DFT results

LAK run on Ag2CdSiSe2S2 (Pc) (remark: doubtful: it includes the strain energy of another functional's geometry) finished: alloy formation enthalpy from the Pmn21 parent compounds Ag2CdSiS4 and Ag2CdSiSe4 = 1.404 meV/atom